Calculated properties

* Ge2ON2 (space group Cmc21), C on O's site: r2SCAN with HSE06 band edges (remark: further charges may be stable) transition level below conduction band (+4/+3) 4.39 eV, transition level below conduction band (+3/+2) 3.96 eV
* tetragonal rutile SnO2, K_i: hybrid DFT (HSE06) transition level below conduction band (+1/0) 0.03 eV
* orthorhombic Sr2Bi2O7 (strontium bismuth oxide) (space group Imma), La_Sr, site 4a at 0 0 0: r2SCAN with HSE06 band edges (remark: further charges may be stable; Its formation energy is below zero at every Fermi level, so either the crystal takes up this defect in bulk, or a competing phase that would limit it isn't listed) transition level below conduction band (+1/0) 0.01 eV
* beta-SiC, N_C: r2SCAN with HSE06 band edges (remark: further charges may be stable) transition level below conduction band (+1/0) 0.04 eV [measured: SiC (3C, F-43m): defect level below the conduction band = 0.053 eV (for N, donor, optical ionisation energy)]